{"formula": "ZrSnS4", "sg": "P-4m2", "xc": "PET-MAD-S 1.6 (machine-learned potential)", "conventional cell volume (Z = 1) [Å³]": 132.3, "volume per atom [Å³]": 22.04}
{"formula": "CrFe3Te4", "sg": "P-43m", "xc": "CHGNet 0.3.0 (machine-learned potential)", "conventional cell volume (Z = 1) [Å³]": 170.4}
{"formula": "Mg3Nb2O8", "sg": "Cmce", "xc": "r2SCAN+rVV10", "conventional cell volume [Å³]": 616.2, "number of atoms in the cell": 52, "volume per atom [Å³]": 11.85}
{"formula": "orthorhombic Mg2Cd3Se2Te3", "sg": "Imm2", "xc": "GGA-PBEsol", "conventional cell volume [Å³]": 623.8, "number of formula units Z": 2}
{"formula": "AcNi2", "sg": "P6/mmm", "xc": "r²SCAN", "conventional cell volume [Å³]": 61.86, "number of atoms in the cell": 3, "volume per atom [Å³]": 20.62}
{"formula": "WMoSi2C4", "sg": "P3m1", "xc": "HSE06", "conventional cell volume [Å³]": 90.80, "number of formula units Z": 1}
{"formula": "Ga2YBN4", "sg": "Pm", "xc": "GGA-PBEsol", "conventional cell volume (Z = 1) [Å³]": 91.27}
{"formula": "monoclinic FrRbAg2Te2", "sg": "C2/m", "xc": "HISS", "conventional cell volume (Z = 2) [Å³]": 443.6}
{"formula": "orthorhombic NbTi3O8", "sg": "Pmm2", "xc": "GGA-PBEsol", "conventional cell volume [Å³]": 207.5, "number of formula units Z": 1}
{"formula": "cubic CsK2Bi", "sg": "Fm-3m", "xc": "r²SCAN", "conventional cell volume [Å³]": 679.6, "number of formula units Z": 4, "volume per atom [Å³]": 42.47}
{"formula": "tetragonal Ce2RuFeSi2", "sg": "P-4m2", "xc": "SevenNet-l3i5 (machine-learned potential)", "conventional cell volume [Å³]": 114.3, "number of atoms in the cell": 6}
{"formula": "CaNiIn", "sg": "Pnma", "xc": "r²SCAN", "conventional cell volume (Z = 4) [Å³]": 254.4, "volume per atom [Å³]": 21.20}
{"formula": "hexagonal ZrCo3B2", "sg": "P6/mmm", "xc": "r²SCAN", "conventional cell volume (6 atoms) [Å³]": 60.87}
{"formula": "orthorhombic Sb4N6O", "sg": "Pnnm", "xc": "HSE06", "conventional cell volume (22 atoms) [Å³]": 469.0, "volume per atom [Å³]": 21.32}
{"formula": "rhombohedral La2TiInO6", "sg": "R-3", "xc": "CAM-B3LYP", "conventional cell volume (hexagonal axes, Z = 3) [Å³]": 399.4, "volume per atom [Å³]": 13.31}
{"formula": "tetragonal In2TeS2", "sg": "I4_1md", "xc": "r2SCAN+rVV10", "conventional cell volume (20 atoms) [Å³]": 619.6}
{"formula": "Li5MoAs3", "sg": "P-1", "xc": "r²SCAN", "conventional cell volume (Z = 2) [Å³]": 326.5}
{"formula": "orthorhombic Sr2Mg2SeS3", "sg": "Pmm2", "xc": "GGA-PBEsol", "conventional cell volume [Å³]": 187.4, "number of formula units Z": 1}
{"formula": "rhombohedral Dy2AuAl6Si4", "sg": "R-3m", "xc": "r²SCAN", "conventional cell volume (hexagonal axes) [Å³]": 759.3, "number of atoms in the cell": 39, "volume per atom [Å³]": 19.47}
{"formula": "tetragonal CaSc2HfO6", "sg": "P4/mmm", "xc": "GGA-PBEsol", "conventional cell volume [Å³]": 122.1, "number of atoms in the cell": 10}
{"formula": "quartz-type GeO2", "xc": "GGA-PBEsol", "conventional cell volume [Å³]": 122.6, "number of formula units Z": 3}
{"formula": "trigonal TaVC", "sg": "P3m1", "xc": "GGA-PBEsol", "conventional cell volume [Å³]": 36.51, "number of formula units Z": 1, "volume per atom [Å³]": 12.17}
{"formula": "LiCH3S3", "sg": "Pna21", "xc": "PBE+D3(BJ)", "conventional cell volume (Z = 4) [Å³]": 566.6}
{"formula": "sodalite-type LaB3C3", "xc": "r²SCAN", "conventional cell volume [Å³]": 118.6, "number of formula units Z": 2, "volume per atom [Å³]": 8.470}
{"formula": "AgZnCdTlS4", "sg": "Ama2", "xc": "PET-OMat-S+D3(BJ) (machine-learned potential)", "conventional cell volume (32 atoms) [Å³]": 757.3}
{"formula": "orthorhombic BC2O", "sg": "P222_1", "xc": "MACE-MPA-0 (machine-learned potential)", "remark": "doubtful: it relaxed to a cell whose proportions differ from the given one's by over 8%", "conventional cell volume [Å³]": 60.43, "number of formula units Z": 2}
{"formula": "orthorhombic HfTaNbWSi2", "sg": "Amm2", "xc": "r²SCAN", "conventional cell volume (Z = 4) [Å³]": 388.5}
{"formula": "cubic NiPd", "sg": "Pm-3m", "xc": "LDA", "remark": "doubtful", "conventional cell volume [Å³]": 24.37, "number of atoms in the cell": 2}
{"formula": "NaBC5", "sg": "Imm2", "xc": "r²SCAN", "conventional cell volume [Å³]": 305.5, "number of atoms in the cell": 28, "volume per atom [Å³]": 10.91}
{"formula": "orthorhombic Li2MnS2", "sg": "Ibam", "xc": "r²SCAN", "conventional cell volume [Å³]": 348.4, "number of formula units Z": 4}
{"formula": "triclinic C2ClNO", "sg": "P-1", "xc": "rVV10", "conventional cell volume (10 atoms) [Å³]": 169.4}
{"formula": "cubic Zr3InN", "sg": "Pm-3m", "xc": "r²SCAN", "conventional cell volume (5 atoms) [Å³]": 91.65}